Computed values

| Formula | Symmetry | Functional | Result |
|---|---|---|---|
| TaHfV2N4 | Pmm2 | optPBE-vdW | unit-cell volume 81.98 Å³; number of formula units Z 1 |
| delafossite ScCuO2 | R-3m | DFT (PBEsol) | unit-cell volume (hexagonal axes, 12 atoms) 151.3 Å³ |
| In₂Te | C2/m | MACE-MPA-0 (machine-learned potential) | unit-cell volume 384.2 Å³; number of atoms in the cell 12 |
| Na2Ta4O11 | R-3c | revPBE+D3 | unit-cell volume (hexagonal axes, Z = 6) 1235 Å³ |
| niobium iron antimonide | F4̄3m | DFT-LDA | unit-cell volume (Z = 4) 198.4 Å³ |
| Fe₂CoIr | Imm2 | r2SCAN+rVV10 | unit-cell volume (8 atoms) 99.36 Å³; volume per atom 12.42 Å³ |
| Sr3CaSiGeO8 | C2 | MACE-MPA-0 (machine-learned potential) | unit-cell volume 438.4 Å³; number of formula units Z 2 |
| fergusonite lutetium orthotantalate | C2/c | SevenNet-0 (machine-learned potential) | unit-cell volume (Z = 4) 288.2 Å³ |
| Fe₂UO₆ | P3̄1m | r2SCAN meta-GGA | unit-cell volume (9 atoms) 103.0 Å³ |
| Zn6GaBi | R-3m | DFT (PBE) | unit-cell volume (hexagonal axes, 24 atoms) 446.4 Å³; volume per atom 18.60 Å³ |
| Sr₃O₂Te | Immm | r2SCAN+rVV10 | unit-cell volume (Z = 2) 284.3 Å³; volume per atom 23.69 Å³ |
| tungsten(VI) sulfide | P4/ncc | PBE+D3(BJ) | unit-cell volume (Z = 4) 374.6 Å³ |